{"formula": "Pt₄B", "sg": "I4₁/amd, no. 141", "xc": "r2SCAN", "formation energy [eV/atom]": -0.10}
{"formula": "CaNiRuSi₂", "sg": "I4̄m2, no. 119", "xc": "r2SCAN", "formation energy [eV/atom]": -0.73}
{"formula": "Ni₃Ir₄", "sg": "I4/mmm, no. 139", "xc": "MACE-MPA-0 (machine-learned potential)", "formation energy [eV/atom]": 0.04}
{"formula": "Dy3FeO6", "sg": "Cmc21", "xc": "r2SCAN+U", "formation energy [eV/atom]": -3.44}
{"formula": "CuAu₂SnTe₄", "sg": "I4̄2m, no. 121", "xc": "r2SCAN+rVV10", "formation energy [eV/atom]": -0.07}
{"formula": "Pd₃In₂S₂", "sg": "R3̄m, no. 166", "xc": "r2SCAN", "formation energy [eV/atom]": -0.54}
{"formula": "LaNi", "sg": "Cmcm, no. 63", "xc": "vdW-DF2", "formation energy [eV/atom]": -0.50, "experimental value": "formation enthalpy = -49.6 kJ/mol (CrB type)"}
{"formula": "MnRhGe", "sg": "Ima2, no. 46", "xc": "r2SCAN", "formation energy [eV/atom]": -0.53}
{"formula": "HfScNb₂", "sg": "Cmm2, no. 35", "xc": "r2SCAN", "formation energy [eV/atom]": 0.12}
{"formula": "Ba₂SrMg₂As₄", "sg": "C2/m, no. 12", "xc": "HSE06", "formation energy [eV/atom]": -1.16}
{"formula": "Y₄CSn₂", "sg": "I4/mmm, no. 139", "xc": "LAK", "remark": "doubtful: it includes the strain energy of another functional's geometry", "formation energy [eV/atom]": -0.73}
{"formula": "NiPd₂", "sg": "P3̄m1, no. 164", "xc": "r2SCAN", "formation energy [eV/atom]": -0.02}